Within r²SCAN, a La2Pd3Cd(210) slab (Pnma, No. 62) is found to have a WF of 3.2 eV.
Within r2SCAN+rVV10, amorphous La54Y24Al22 oxide (remark: a learned potential made the glass; this method failed its lab check; its conductivities tend to be low) is found to have a κ_AF at 600 K of 0.840 W m⁻¹ K⁻¹.
Zr2BeBN (R3m, No. 160) was studied in r²SCAN, where its crystallographic density D_x equals 6.13 g/cm³, its signed distance to the hull of all other phases (positive above) equals -15 meV/atom, its cohesive energy equals 6.43 eV per atom and its DOS(E_F) equals 0.11 per eV per atom.
Within r²SCAN, AgTlTe (Pnma, No. 62) is found to have a lowest optical-branch frequency at the BZ center (negative for an imaginary mode) of 21.61 cm⁻¹.
PtZn2Ga (C2/m) was studied in r²SCAN, where its reflectivity at 450 nm equals 54 %, its reflectivity at 550 nm equals 52 %, its reflectivity at 633 nm equals 51 % and its reflectivity at 650 nm equals 51 %.
YPd6As4 (P-6m2, No. 187) was studied in r²SCAN, where its CIE L* equals 72, its CIELAB red-green coordinate a* equals 6, its CIELAB b* (+ yellow, − blue) equals 3 and its CIELAB chroma C* equals 6.
Within r²SCAN, Hf2MoGa5 (I4/mmm, No. 139) is found to have a reflectivity at 450 nm of 52 %, a reflectivity at 550 nm of 55 %, a reflectivity at 633 nm of 58 % and a reflectivity at 650 nm of 59 %.
Within r2SCAN with spin–orbit coupling, negative charge carriers (e⁻) in Bi6SeO12 (R-3, No. 148) is found to have a maximum PF/τ at room temperature of 10 ×10¹⁰ W/(m K² s), a maximum PF/τ at 600 K of 18 ×10¹⁰ W/(m K² s) and a maximum PF/τ at 900 K of 20 ×10¹⁰ W/(m K² s).
Within r2SCAN+U, SrFeVO5 (C2/c) is found to have a crystallographic density D_x of 4.36 g/cm³.
Within HSE, ordered Hg0.25Cd0.75Se (P6_3mc, No. 186) is found to have a computed E_g^dir of 1.12 eV.
ScBr2I (C2/m, No. 12) was studied in r2SCAN+D3(BJ), where its m_e* equals 1.27 m₀.
Within HSE06 with spin–orbit coupling, mobile holes (h⁺) in LaAl3O6 (C2/c, No. 15) is found to have a S at carrier concentration 1e+18 cm⁻³ and T = 600 K of 731 μV/K, a S at carrier concentration 1e+19 cm⁻³ and T = 600 K of 532 μV/K, a S at carrier concentration 1e+20 cm⁻³ and T = 600 K of 336 μV/K and a S at carrier concentration 1e+21 cm⁻³ and T = 600 K of 149 μV/K.
Within r²SCAN, ordered YCuGe0.5Si0.5 (P-6m2, No. 187) is found to have an elastic shear modulus of 61.0 GPa, an elastic modulus of 152 GPa, a transverse contraction ratio of 0.24, a crystallographic density D_x of 5.95 g/cm³, a bulk modulus of 94.8 GPa and a universal elastic anisotropy index of 0.52.
Mobile holes (h⁺) in La3SbO7 (Cmcm, No. 63) was studied in HSE06 with spin–orbit coupling, where its S at carrier concentration 1e+18 cm⁻³ and T = 900 K equals 759 μV/K, its S at carrier concentration 1e+19 cm⁻³ and T = 900 K equals 560 μV/K, its S at carrier concentration 1e+20 cm⁻³ and T = 900 K equals 363 μV/K and its S at carrier concentration 1e+21 cm⁻³ and T = 900 K equals 171 μV/K.
Co3Mn3Nb2O16 (P1, No. 1) was studied in r2SCAN+U, where its nearest-neighbour Co–O distance equals 1.86 angstrom, its nearest-neighbour Mn–O distance equals 1.86 angstrom and its nearest-neighbour Nb–O distance equals 1.88 angstrom.
Within r2SCAN+U+rVV10, W6PCl17 (C2, No. 5) is found to have a stiffness coefficient c11 of 30.1 GPa, a stiffness coefficient c12 of 8.7 GPa, a stiffness coefficient c13 of 7.5 GPa, a stiffness coefficient c22 of 30.5 GPa, a stiffness coefficient c23 of 11.1 GPa and a stiffness coefficient c33 of 34.3 GPa.
MnSi2 (manganese disilicide) (I4/mmm, No. 139) was studied in r²SCAN, where its minimum Si–Si interatomic distance equals 2.37 angstrom and its nearest-neighbour Mn–Si distance equals 2.46 angstrom.
AgC2O2 (P2_1/c, No. 14) was studied in r2SCAN+rVV10 and r2SCAN, where its electron Fröhlich parameter α_e equals 2.42, its polaron binding energy for electrons equals 77 meV, its electron polaron effective mass equals 0.94 m₀, its hole polaron coupling constant (Froehlich alpha) equals 5.24, its E_b (hole polaron) equals 172 meV and its polaron mass for holes equals 11 m₀.
Ca2Ag4Zn3Ga (P-4m2, No. 115) was studied in r²SCAN, where its volume equals 20 Å3/atom.
orthorhombic strontium hafnium oxide (Pnma, No. 62) was studied in PBE+D3, where its volume equals 14 Å3/atom.
Ba6Se3TeS2 (C2/m) (-3% biaxial strain in the (001) plane) was studied in GGA-PBEsol, where its lowest optical-branch frequency at the BZ center (negative for an imaginary mode) equals 46.89 cm⁻¹, its average ε_∞ equals 5.677 and its mean long-wavelength refractive index equals 2.383.
Within PET-MAD-S 1.6 (machine-learned potential), ordered CdSiAs0.5P1.5 (C2, No. 5) (at the lattice parameters of Cd2Ge2AsP3) is found to have a lowest optical-branch frequency at the BZ center (negative for an imaginary mode) of 67.78 cm⁻¹.
Within r2SCAN+rVV10, KCaPuCl6 (P-31c, No. 163) is found to have a magnetization of 0.21 T.
SrPdZrTe3 (P2_1/m, No. 11) was studied in r2SCAN+rVV10, where its wavelength at the reflectance minimum equals 530 nm and its minimum reflectance of the dip equals 35 %.
SrGdAgTe3 (Cmcm) was studied in r2SCAN+rVV10, where its modulus of the Gd atomic spin moment with SO coupling equals 7.00 μB.
Na3CeF8 (Pm-3m, No. 221) was studied in r²SCAN, where its volume equals 13 Å3/atom.
NiTi2(PO4)3 (R-3c, No. 167) was studied in r2SCAN+U, where its fully spin-polarised energy range at the top of the valence band equals 2.77 eV and its absolute difference between majority- and minority-spin CBM energies equals 0.67 eV.
Within r²SCAN, LiPbF3 (R3c, No. 161) is found to have a stiffness coefficient c11 of 87.6 GPa, a stiffness coefficient c12 of 30.1 GPa, a stiffness coefficient c13 of 19.4 GPa, a stiffness coefficient c33 of 69.2 GPa, a stiffness coefficient c44 of 23.9 GPa and a stiffness coefficient c14 of 7.2 GPa.
Hf4IrAg (P4/mmm, No. 123) was studied in optB88-vdW, where its density of electronic states g(E) within roughly 0.4 eV on either side of the Fermi level equals 0.590 states/eV per atom.
Within r²SCAN, InTi2OTe2 (P4/mmm, No. 123) is found to have a formation enthalpy of -1.3 eV per atom.
Within r²SCAN, MgWFe4 (F-43m, No. 216) is found to have an ε″ (interband, 0.5 eV) of 61, an ε″ (interband, 0.75 eV) of 55, an ε″ (interband, 1 eV) of 47, an ε″ (interband, 1.25 eV) of 36, an ε″ (interband, 1.5 eV) of 38 and an ε″ (interband, 2 eV) of 26.
Within r2SCAN+rVV10, Se0.43Ge0.38In0.19 glass (remark: a learned potential made the glass) is found to have a mass density ρ_m of 5.28 g/cm³.